DFT results

PbSiC2 [Amm2, no. 38] by r²SCAN => cell volume V (Z = 4) 263.7 Å³
FeNi4 [C2/m, no. 12] by PET-OMat-S (machine-learned potential) => cell volume V (10 atoms) 109.4 Å³, volume per atom 10.94 Å³
Sr3SeO6 [R-3] by PET-OMat-S+D3(BJ) (machine-learned potential) => cell volume V (hexagonal axes) 420.3 Å³, number of formula units Z 3, volume per atom 14.01 Å³
CaZrTa2N4 [P-3m1, no. 164] by GGA-PBEsol => cell volume V (Z = 1) 90.88 Å³, volume per atom 11.36 Å³